First-principles data

When InGa2N3 (space group Cm) is calculated with derived from HSE06 and from an estimate of the branch point (r2SCAN+rVV10), the shifted branch-point energy relative to the conduction band minimum is -0.044 eV. We ran r2SCAN meta-GGA on the (100) surface of BaSrAs3 (space group Pnna) (remark: on the first side of (100), N next to Sr, H to As) and found that its r2SCAN dissociative adsorption energy of NH3 (adjacent fragments) is 0.01 eV. We ran r2SCAN and r2SCAN+rVV10 on 6R-PbI2 and found that its ε_inf is 5.50, its phonon contribution to the static permittivity is 10.3, its refractive index n is 2.35, its linear birefringence is 0.310, its sub-gap reflectivity R is 0.162 and its electronic dipole polarizability is 18.3 Å³ per formula unit. In the lab, PbI2 (P-3m1) shows an electronic permittivity of 5.9 (along c, infrared reflectivity) and a refractive index of 2.7. We ran DFT (PBEsol) on sylvite (KCl) and found that its static dielectric constant ε_0 is 5. In the lab, KCl (Fm-3m) shows a static permittivity of 5.03 (298 K, at 10 kHz).